SiO₂(001) [I4̄2d] grown on NaScO₂(101̄4) [R3̄m]
functional: r2SCAN+rVV10 with HSE06 band edges
E_v(SiO₂) - E_v(NaScO₂): -2.29 eV
E_c(SiO₂) - E_c(NaScO₂): -0.25 eV

Nb2RuPtSn2 [I-42d], (101) surface, ending in half a plane of Pt over NbSn and Ru, from the bulk band edges
functional: r²SCAN
E_vac − E_VBM: 4.70 eV

CaAg₄P₂ [Cmmm], at 10 GPa
functional: MACE-MPA-0 (machine-learned potential)
lowest zone-center optical phonon frequency (negative if imaginary): 83.71 cm^-1

Sr₂Mg₃Au₂ [C2/m]
functional: r²SCAN
mean Bader charge on strontium atoms: 1.29 e
mean Bader charge on magnesium atoms: 1.02 e
mean Bader charge on gold atoms: -2.82 e

GaBiO4 [Cmmm]
functional: LDA
calculated band gap: 0.00 eV

CoV5O12 [P1]
functional: r2SCAN+U
stiffness matrix element C45: -3.5 GPa
stiffness matrix element C46: -4.8 GPa
stiffness matrix element C56: -0.6 GPa

SrCuGa₂Si [Imm2]
functional: r²SCAN
Sr 4d PDOS at E_F (states/eV/Sr atom): 0.25
Cu 3d PDOS at E_F (states/eV/Cu atom): 0.087
Ga 4s PDOS at E_F (states/eV/Ga atom): 0.028
Ga 4p PDOS at E_F (states/eV/Ga atom): 0.20
Si 3p PDOS at E_F (states/eV/Si atom): 0.19

C₁₃H₁₄N₂O₅S [P1̄]
functional: r2SCAN+rVV10
hull distance: 199 meV per atom
cohesive energy: 4.90 eV atom⁻¹
crystal density: 1.53 g/cc

La₁₀Sb₃Se₇ [C2/m]
functional: r2SCAN+rVV10
mean Bader atomic volume of lanthanum: 23.9 Å3
mean Bader atomic volume of antimony: 41.8 Å3
mean Bader atomic volume of selenium: 34.0 Å3

KReBr₆ [R3̄]
functional: r²SCAN
cell parameter a: 6.986 Å
unit-cell parameter c: 18.97 Å
crystal density: 4.379 g/cc
average nearest-neighbor distance ⟨d_NN⟩: 2.593 Å

YPdPtZn [R3m]
functional: r²SCAN
V_zz at the Zn nucleus: 7.19 ×10²¹ V/m²
quadrupole asymmetry parameter for zinc: 0.00
Zn quadrupolar coupling constant C_Q (absolute value): 21.2 MHz
highest nuclear quadrupole resonance frequency of zinc: 6.37 MHz

La₃PdCu₃ [C2], lutetium on the lanthanum site (12-fold site), 1 in 15
functional: HSE12s
average DOS within approximately ±0.4 eV of the Fermi level: 0.683 states/eV per atom

NiAs-type PtSn, manganese on the platinum site, 6.25% Mn
functional: PBEsol+DMFT
largest long-lived d-shell local moment in the paramagnetic state: 3.327 Bohr magnetons
maximum short-time (τ = 0) d-shell moment: 3.516 Bohr magnetons

Ta₃Nb₄In [P4/mmm]
functional: r²SCAN
shear modulus: 52.3 GPa
modulus of elasticity: 143 GPa
Poisson's ratio σ: 0.36
crystal density: 11.6 g/cc
B: 176 GPa
elastic anisotropy index Aᵁ: 0.07

ordered Hf₀.₂₅Zr₀.₇₅Ru [Pmmm]
functional: r²SCAN
N(E_F) including spin-orbit coupling: 0.22 per eV per atom
SOC-corrected cohesive energy: 6.66 eV atom⁻¹

Sr₂H₃B₅O₁₁ [C2]
functional: r²SCAN
d_NN(H–O): 0.97 Å
d_NN(B–O): 1.37 Å
d_NN(Sr–O): 2.57 Å

UHSBr [R3m]
functional: r2SCAN+rVV10
onset of opposite-spin states below the top of the valence band: 1.47 eV
width of the fully spin-polarized energy window above the CBM: 1.27 eV

a-SiS (atomic ratio Si:S = 29:71)
functional: r2SCAN+rVV10
remark: a learned potential made the glass
average Born effective charge of S: -0.95 e
average Born effective charge of Si: 2.33 e

ScGa3N4 [Cm], Sc vacancy
functional: r2SCAN with HSE06 band edges
remark: further charges may be stable
zero-phonon line (ZPL) for hole capture at q = -1: 1.83 eV
relaxation energy for hole capture in charge state -1: 0.30 eV
average phonon energy for hole capture in charge state -1: 53 meV
lower-bound estimate of the Huang–Rhys parameter S for hole trapping in charge state -1: 5.7
classical barrier ΔE_b for non-radiative hole capture in the -1 charge state: 1.92 eV
peak emission energy E_em for hole capture at charge -1 (if radiative): 1.53 eV

FeRh₈ [I4/mmm]
functional: r²SCAN
net magnetic moment μ: 0.21 μB/atom

fcc tin (100)
functional: r²SCAN
surface energy: 0.34 J m-2
observed: Sn (I41/amd): mean surface energy = 0.673 J/m² (at melting point, in vacuum, zero creep)

ordered Cd₂PtIn₀.₅Al₀.₅ [P6̄m2]
functional: PET-OMAD-S (machine-learned potential)
elastic constant C44: 32.91 GPa
ν_VRH: 0.344
polycrystalline P-wave velocity: 3.872 km/s
v_t (polycrystal): 1.886 km/s
Debye temperature from elastic wave velocities: 236.4 K

scandium(III) selenide [P3̄m1]
functional: HSE
calculated band gap energy E_g of the free-standing monolayer: 2.31 eV

Ag₂HfS₃ [Cmce]
functional: r²SCAN
average on-site IFC (Ag): 45 N/m
average on-site IFC (Hf): 147 N/m
average on-site IFC (S): 119 N/m